Computed values

When CaCuSF (P4/nmm) is calculated with r²SCAN, the electric field gradient (EFG) V_zz at fluorine nuclei is 1.42 ×10²¹ V/m² and the electric field gradient asymmetry η at the fluorine nucleus is 0.00. We ran r²SCAN+rVV10 on MnZr6Cl15 (Im-3m) and found that its electric field gradient (EFG) V_zz at manganese nuclei is -12.4 ×10²¹ V/m², its electric field gradient asymmetry η at the manganese nucleus is 0.00, its unsigned quadrupole coupling constant (QCC) of Mn is 99.3 MHz, its highest nuclear quadrupole resonance frequency of manganese is 29.8 MHz, its electric field gradient (EFG) V_zz at zirconium nuclei is -5.41 ×10²¹ V/m² and its electric field gradient asymmetry η at the zirconium nucleus is 0.00. When monoclinic C14H17NO3S (P21, No. 4) is calculated with r²SCAN+rVV10, the electric field gradient (EFG) V_zz at nitrogen nuclei is 2.34 ×10²¹ V/m², the electric field gradient asymmetry η at the nitrogen nucleus is 0.09, the unsigned quadrupole coupling constant (QCC) of N is 1.16 MHz, the highest nuclear quadrupole resonance frequency of nitrogen is 0.893 MHz, the electric field gradient (EFG) V_zz at sulfur nuclei is 1.57 ×10²¹ V/m² and the electric field gradient asymmetry η at the sulfur nucleus is 0.49. When orthorhombic V4Cr3Co (Pmmm, No. 47) is calculated with r²SCAN, the electric field gradient (EFG) V_zz at cobalt nuclei is 4.19 ×10²¹ V/m², the electric field gradient asymmetry η at the cobalt nucleus is 0.17, the unsigned quadrupole coupling constant (QCC) of Co is 42.6 MHz and the highest nuclear quadrupole resonance frequency of cobalt is 9.10 MHz. We ran r²SCAN+rVV10 on monoclinic La4SiAs2S (P2/m, No. 10) and found that its electric field gradient (EFG) V_zz at silicon nuclei is 0.67 ×10²¹ V/m², its electric field gradient asymmetry η at the silicon nucleus is 0.98, its electric field gradient (EFG) V_zz at sulfur nuclei is -0.91 ×10²¹ V/m², its electric field gradient asymmetry η at the sulfur nucleus is 0.63, its unsigned quadrupole coupling constant (QCC) of S is 1.53 MHz and its highest nuclear quadrupole resonance frequency of sulfur is 0.813 MHz. When trigonal La3MgAl2O9 (P-3m1, No. 164) is calculated with r²SCAN, the electric field gradient (EFG) V_zz at magnesium nuclei is -0.20 ×10²¹ V/m², the electric field gradient asymmetry η at the magnesium nucleus is 0.00, the unsigned quadrupole coupling constant (QCC) of Mg is 0.940 MHz, the highest nuclear quadrupole resonance frequency of magnesium is 0.282 MHz and the electric field gradient (EFG) V_zz at aluminum nuclei is 0.01 ×10²¹ V/m². When monoclinic RbInP2Se7 (C2, No. 5) is calculated with r²SCAN+rVV10, the electric field gradient (EFG) V_zz at rubidium nuclei is 3.13 ×10²¹ V/m², the electric field gradient asymmetry η at the rubidium nucleus is 0.99, the unsigned quadrupole coupling constant (QCC) of Rb is 10.1 MHz, the highest nuclear quadrupole resonance frequency of rubidium is 5.82 MHz, the electric field gradient (EFG) V_zz at indium nuclei is -2.48 ×10²¹ V/m² and the electric field gradient asymmetry η at the indium nucleus is 0.36. We ran r²SCAN on LaPtAl11 (C2/m) and found that its electric field gradient (EFG) V_zz at lanthanum nuclei is -2.52 ×10²¹ V/m², its unsigned quadrupole coupling constant (QCC) of La is 12.5 MHz and its highest nuclear quadrupole resonance frequency of lanthanum is 2.65 MHz. When K3ScCl6 (R-3) is calculated with r²SCAN+rVV10, the electric field gradient (EFG) V_zz at potassium nuclei is -0.59 ×10²¹ V/m², the electric field gradient asymmetry η at the potassium nucleus is 0.73, the unsigned quadrupole coupling constant (QCC) of K is 0.859 MHz and the highest nuclear quadrupole resonance frequency of potassium is 0.466 MHz. When tetragonal Ti3Cu4In (P4/mmm, No. 123) is calculated with r²SCAN, the electric field gradient (EFG) V_zz at copper nuclei is 1.20 ×10²¹ V/m², the electric field gradient asymmetry η at the copper nucleus is 0.80, the unsigned quadrupole coupling constant (QCC) of Cu is 6.37 MHz, the highest nuclear quadrupole resonance frequency of copper is 3.51 MHz, the electric field gradient (EFG) V_zz at indium nuclei is 8.53 ×10²¹ V/m² and the electric field gradient asymmetry η at the indium nucleus is 0.00. When rhombohedral Mg4PtAg2 (R-3m, No. 166) is calculated with r²SCAN, the electric field gradient (EFG) V_zz at silver nuclei is -2.37 ×10²¹ V/m² and the electric field gradient asymmetry η at the silver nucleus is 0.00. When Zr5Sn3Ge (P63/mcm) is calculated with r²SCAN, the electric field gradient (EFG) V_zz at tin nuclei is -10.0 ×10²¹ V/m², the electric field gradient asymmetry η at the tin nucleus is 0.80, the electric field gradient (EFG) V_zz at germanium nuclei is 10.5 ×10²¹ V/m², the electric field gradient asymmetry η at the germanium nucleus is 0.00, the unsigned quadrupole coupling constant (QCC) of Ge is 49.8 MHz and the highest nuclear quadrupole resonance frequency of germanium is 8.30 MHz. When monoclinic Ra2CdO2Cl2 (C2/m, No. 12) is calculated with r²SCAN+rVV10, the electric field gradient (EFG) V_zz at radium nuclei is 23.2 ×10²¹ V/m², the electric field gradient asymmetry η at the radium nucleus is 0.47, the electric field gradient (EFG) V_zz at cadmium nuclei is -36.3 ×10²¹ V/m², the electric field gradient asymmetry η at the cadmium nucleus is 0.02, the electric field gradient (EFG) V_zz at oxygen nuclei is 8.40 ×10²¹ V/m² and the electric field gradient asymmetry η at the oxygen nucleus is 0.04. When NiIr2Se5 (Cmcm) is calculated with r²SCAN+rVV10, the electric field gradient (EFG) V_zz at nickel nuclei is 6.36 ×10²¹ V/m², the unsigned quadrupole coupling constant (QCC) of Ni is 24.9 MHz and the highest nuclear quadrupole resonance frequency of nickel is 12.6 MHz. When cubic Hf3Ni3Bi4 (I-43d, No. 220) is calculated with r²SCAN, the electric field gradient (EFG) V_zz at hafnium nuclei is 8.89 ×10²¹ V/m², the electric field gradient asymmetry η at the hafnium nucleus is 0.00, the unsigned quadrupole coupling constant (QCC) of Hf is 724 MHz, the highest nuclear quadrupole resonance frequency of hafnium is 155 MHz, the electric field gradient (EFG) V_zz at nickel nuclei is 1.61 ×10²¹ V/m² and the electric field gradient asymmetry η at the nickel nucleus is 0.00. We ran r²SCAN on tetragonal VW2Mo (P4/mmm, No. 123) and found that its electric field gradient (EFG) V_zz at molybdenum nuclei is 0.89 ×10²¹ V/m², its electric field gradient asymmetry η at the molybdenum nucleus is 0.00, its unsigned quadrupole coupling constant (QCC) of Mo is 0.473 MHz and its highest nuclear quadrupole resonance frequency of molybdenum is 0.142 MHz. We ran r²SCAN+rVV10 on orthorhombic Cs10AlO5 (Pnnm, No. 58) and found that its electric field gradient (EFG) V_zz at aluminum nuclei is 0.27 ×10²¹ V/m², its electric field gradient asymmetry η at the aluminum nucleus is 0.96, its unsigned quadrupole coupling constant (QCC) of Al is 0.947 MHz and its highest nuclear quadrupole resonance frequency of aluminum is 0.252 MHz. When monoclinic Y2Zn3Al (Cm, No. 8) is calculated with r²SCAN, the electric field gradient (EFG) V_zz at aluminum nuclei is 1.44 ×10²¹ V/m², the electric field gradient asymmetry η at the aluminum nucleus is 0.44, the unsigned quadrupole coupling constant (QCC) of Al is 5.10 MHz and the highest nuclear quadrupole resonance frequency of aluminum is 1.48 MHz. We ran r²SCAN on tetragonal BaAg4Al9 (I4/mcm, No. 140) and found that its electric field gradient (EFG) V_zz at barium nuclei is 1.66 ×10²¹ V/m², its electric field gradient asymmetry η at the barium nucleus is 0.00, its unsigned quadrupole coupling constant (QCC) of Ba is 9.46 MHz, its highest nuclear quadrupole resonance frequency of barium is 4.73 MHz, its electric field gradient (EFG) V_zz at silver nuclei is -3.38 ×10²¹ V/m² and its electric field gradient asymmetry η at the silver nucleus is 0.84. When BaIn6Sn (P4/mmm) is calculated with r²SCAN, the electric field gradient (EFG) V_zz at tin nuclei is -6.30 ×10²¹ V/m² and the electric field gradient asymmetry η at the tin nucleus is 0.00. When tetragonal SrPtSb (I41md, No. 109) is calculated with r²SCAN+rVV10, the electric field gradient (EFG) V_zz at strontium nuclei is -0.70 ×10²¹ V/m², the electric field gradient asymmetry η at the strontium nucleus is 0.99, the unsigned quadrupole coupling constant (QCC) of Sr is 5.17 MHz, the highest nuclear quadrupole resonance frequency of strontium is 0.789 MHz, the electric field gradient (EFG) V_zz at antimony nuclei is -3.77 ×10²¹ V/m² and the electric field gradient asymmetry η at the antimony nucleus is 0.55. When monoclinic CeBr4 (P2/c, No. 13) is calculated with r²SCAN+rVV10, the electric field gradient (EFG) V_zz at cerium nuclei is -5.99 ×10²¹ V/m² and the electric field gradient asymmetry η at the cerium nucleus is 0.84. When monoclinic Ba5SiO4Cl6 (C2/c, No. 15) is calculated with r²SCAN, the electric field gradient (EFG) V_zz at silicon nuclei is -1.32 ×10²¹ V/m² and the electric field gradient asymmetry η at the silicon nucleus is 0.06. When rhombohedral MnNpBr6 (R-3, No. 148) is calculated with r²SCAN+U, the electric field gradient (EFG) V_zz at manganese nuclei is -0.151 ×10²¹ V/m², the electric field gradient asymmetry η at the manganese nucleus is 0.00, the unsigned quadrupole coupling constant (QCC) of Mn is 1.20 MHz, the highest nuclear quadrupole resonance frequency of manganese is 0.360 MHz, the electric field gradient (EFG) V_zz at bromine nuclei is 19.0 ×10²¹ V/m² and the electric field gradient asymmetry η at the bromine nucleus is 0.41.